* Cr2NiO4 [Imma]: r2SCAN+U (remark: the magnetic order is undecided) net magnetic moment 1.00 μB/formula unit
* Pt4SbTe3 [Pm]: r2SCAN+rVV10 magnetic moment 0.00 μB per formula unit
* Zr4O4Se3S [R3]: r2SCAN net moment 0.00 μB per formula unit
* Ti2O7S [C2/m]: HSE06 magnetic moment per formula unit 0.00 μB
* V2AlZn5 [C222]: PBEsol (remark: another spin order may be lower) total spin moment per formula unit 4.45 μB
* InLaSrO4 [Pmc2_1]: r2SCAN magnetic moment 0.00 μB per formula unit
* HfIn2O5 [P1]: r2SCAN net moment 0.00 μB per formula unit
* C9H3Co2FO6 [C2/c]: r2SCAN+rVV10 net moment per formula unit 0.00 μB